crystal  symmetry  case  method  result
Cs2Cu3HgF12  No. 12  -  HSE06  calculated gap of one spin 1.90 eV
Rb2Li2PaS4  No. 12  -  r2SCAN+rVV10  electron density of states mass 10 m_e; effective density of conduction states at 300 K 8.3e+20 per cm³; distance to the next conduction band of its spin 0.10 eV; hole density of states mass 26 m_e; effective density of valence states at 300 K 3.4e+21 per cm³; distance to the next valence band of its spin 2.13 eV
TiBe  No. 221  -  r2SCAN  shear modulus 83 GPa; Young's modulus 205 GPa
lanarkite (Pb2O(SO4))  -  (1 1 0)-oriented surface, top layer Pb, then O  r2SCAN  tensile surface stress averaged over directions 0.0 N/m